Simulation summary

## Ca2Cl8NaY (space group P2/m)
r²SCAN+rVV10 results
⟨q_Bader⟩(Na): 0.89 e
⟨q_Bader⟩(Ca): 1.61 e
⟨q_Bader⟩(Y): 2.20 e
⟨q_Bader⟩(Cl): -0.79 e

## Br6GdTl3 (space group C2)
r²SCAN+rVV10 results
⟨q_Bader⟩(Tl): 0.69 e
⟨q_Bader⟩(Gd): 2.00 e
⟨q_Bader⟩(Br): -0.68 e

## Cl6CoNaRu (space group C2)
r²SCAN+U results
⟨q_Bader⟩(Na): 0.90 e
⟨q_Bader⟩(Co): 1.28 e
⟨q_Bader⟩(Ru): 1.23 e
⟨q_Bader⟩(Cl): -0.57 e

## Cu2Te2Se (space group P-1)
DFT-r2SCAN results
⟨q_Bader⟩(Cu): 0.30 e
⟨q_Bader⟩(Te): -0.03 e
⟨q_Bader⟩(Se): -0.53 e

## AlInPt2 (space group Pmmm)
DFT-r2SCAN results
⟨q_Bader⟩(Pt): -1.49 e
⟨q_Bader⟩(In): 0.75 e
⟨q_Bader⟩(Al): 2.23 e

## Ga3Sr2Zn5 (space group P-4m2)
DFT-r2SCAN results
⟨q_Bader⟩(Sr): 1.36 e
⟨q_Bader⟩(Zn): -0.29 e
⟨q_Bader⟩(Ga): -0.42 e

## Co6S8Sr (space group R-3)
DFT-r2SCAN results
⟨q_Bader⟩(Sr): 1.56 e
⟨q_Bader⟩(Co): 0.71 e
⟨q_Bader⟩(S): -0.73 e

## tetragonal palladium(II) fluoride
DFT-r2SCAN results
⟨q_Bader⟩(Pd): 1.33 e
⟨q_Bader⟩(F): -0.67 e

## Pd2SnTe (space group P-6m2)
DFT-r2SCAN results
⟨q_Bader⟩(Pd): -0.36 e
⟨q_Bader⟩(Sn): 0.75 e
⟨q_Bader⟩(Te): -0.03 e

## Cl4HgInRb (space group P21/m)
r²SCAN+rVV10 results
⟨q_Bader⟩(Rb): 0.88 e
⟨q_Bader⟩(Hg): 0.02 e
⟨q_Bader⟩(In): 1.65 e
⟨q_Bader⟩(Cl): -0.64 e

## AgLa3Zn2 (space group P4/mmm)
DFT-r2SCAN results
⟨q_Bader⟩(La): 1.16 e
⟨q_Bader⟩(Ag): -1.22 e
⟨q_Bader⟩(Zn): -1.13 e

## CaCuYZn (space group F-43m)
DFT-r2SCAN results
⟨q_Bader⟩(Ca): 1.29 e
⟨q_Bader⟩(Y): 1.46 e
⟨q_Bader⟩(Cu): -1.41 e
⟨q_Bader⟩(Zn): -1.34 e